Calculated properties

HSE predicts that orthorhombic TaMoN2 (No. 25) has a polycrystalline shear wave velocity of 4.121 km/s and an elastic-constant Debye temperature TD of 627.8 K.